Within r2SCAN+rVV10, KDyS2 (R-3m) (remark: 4f levels left out) is found to have a first-order pressure coefficient of the electronic gap of -45.4 meV/GPa, a calculated volume deformation potential of the band gap a_V of 2.27 eV, a calculated derivative of the smallest direct gap with respect to ln V of 2.29 eV and a K of 50.1 GPa. Within r2SCAN+U+rVV10, WF5 (C2/c) is found to have a first-order pressure coefficient of the electronic gap of -24.9 meV/GPa, a calculated volume deformation potential of the band gap a_V of 0.56 eV, a calculated derivative of the smallest direct gap with respect to ln V of 0.34 eV, a logarithmic volume derivative of the magnetic moment of 0.00 and a K of 22.4 GPa. Within r2SCAN meta-GGA, Dion–Jacobson CsNdTa₂O₇ (P4/mmm) (remark: 4f levels left out) is found to have a first-order pressure coefficient of the electronic gap of 7.5 meV/GPa, a calculated volume deformation potential of the band gap a_V of -0.59 eV, a calculated derivative of the smallest direct gap with respect to ln V of 1.27 eV and a K of 78.7 GPa. K₃Ta₃Si₂O₁₃ (P6̄2m) was studied in r2SCAN meta-GGA, where its first-order pressure coefficient of the electronic gap equals 45.4 meV/GPa, its calculated volume deformation potential of the band gap a_V equals -5.26 eV, its calculated derivative of the smallest direct gap with respect to ln V equals -5.26 eV and its K equals 116 GPa. Ta₂FePdSn₂ (I4̄2d) was studied in r2SCAN meta-GGA, where its first-order pressure coefficient of the electronic gap equals 4.0 meV/GPa, its calculated volume deformation potential of the band gap a_V equals -0.69 eV, its calculated derivative of the smallest direct gap with respect to ln V equals -1.14 eV and its K equals 170 GPa. Within r2SCAN+U, TaVO₄ (P2/c) is found to have a first-order pressure coefficient of the electronic gap of -8.4 meV/GPa, a calculated volume deformation potential of the band gap a_V of 1.83 eV, a logarithmic volume derivative of the magnetic moment of 0.28 and a K of 219 GPa. Within r2SCAN+rVV10, C₁₀H₂₆IKN₂O₆ (P1̄) is found to have a first-order pressure coefficient of the electronic gap of -24.4 meV/GPa, a calculated volume deformation potential of the band gap a_V of 0.34 eV and a K of 14.0 GPa. Within r2SCAN meta-GGA, Na5Co2S4Br (I4mm) is found to have a first-order pressure coefficient of the electronic gap of -26.5 meV/GPa, a calculated volume deformation potential of the band gap a_V of 0.95 eV, a calculated derivative of the smallest direct gap with respect to ln V of 0.78 eV, a logarithmic volume derivative of the magnetic moment of 0.27 and a K of 36.0 GPa.